With r²SCAN with HSE06 band edges, we obtain for the Cl$_\text{O}$ defect in wurtzite BeO an emission width at 300 K (hole capture at charge 0) of 1.24 eV.
With r²SCAN with HSE06 band edges, we obtain for the Hf$_\text{Mg}$ defect in MgZn$_{7}$Se$_{8}$ in F$\bar{4}$3m, #216 (remark: further charges may be stable) an emission width at 300 K (hole capture at charge +1) of 0.28 eV.
Calculations on the V$_\text{Mg}$ defect in zincblende MgSe with r²SCAN+rVV10 with HSE06 band edges (remark: further charges may be stable) yield an emission width at 300 K (electron capture at charge -1) of 0.44 eV.
Calculations on the Li$_\text{Mg}$ defect in MgBe$_{2}$S$_{3}$ in Cc, #9 with r²SCAN with HSE06 band edges yield an emission width at 300 K (electron capture at charge 0) of 0.44 eV.
Calculations on the In$_\text{i}$ defect in InVO$_{4}$ in Cmcm, #63 with r²SCAN with HSE06 band edges yield an emission width at 300 K (hole capture at charge +2) of 0.65 eV.
Calculations on the Li$_\text{Zn}$ defect in MgZnO$_{2}$ in Pmc2$_{1}$, #26 with r²SCAN with HSE06 band edges (remark: further charges may be stable) yield an emission width at 300 K (electron capture at charge 0) of 0.58 eV.
Calculations on the V$_\text{Zr}$ defect in cubic ZrOS with r²SCAN with HSE06 band edges yield an emission width at 300 K (electron capture at charge -3) of 0.45 eV.
With r²SCAN with HSE06 band edges, we obtain for the Ni$_\text{Ge}$ defect in Sr$_{3}$GeO$_{5}$ in P4/ncc, #130 (remark: further charges may be stable) an emission width at 300 K (hole capture at charge -2) of 0.65 eV.